Simulation summary

Compound, Symmetry, Method, Shear modulus [GPa], Young's modulus [GPa], Poisson ratio, Density [g/cm³], Hydrostatic bulk modulus [GPa], Universal anisotropy index
Mg4Co, Ibam, DFT (r2SCAN), 21.2, 55.4, 0.31, 2.66, 46.3, 2.9